compound & space group & case & theory & net magnetic moment μ [μ_B/atom] \\
\hline
ordered YCo₂Si₀.₅Ge₀.₅ & C2/m & SL with (m, n) = (2, 2) & GGA-PBEsol & 0.05 \\
Fe2Ga2S5 & P-3m1 & - & r2SCAN+rVV10 & 0.00 \\
Mn3Co3Ni2 & Immm & +3% biaxial strain in the (100) plane & LDA & 1.54 \\
Co₃FeSi₂ & C2/m & C2/m chemical order, 47% hetero-pairs & HSE06 & 1.17 \\